[r²SCAN] Ag3Ga4 (space group C2/m): ρλ product along the least favorable axis = 14.3 ×10⁻¹⁶ Ω m²
[r²SCAN] Ca3Pt4Y2 (space group P2_1/c): ρλ product along the least favorable axis = 39.1 ×10⁻¹⁶ Ω m²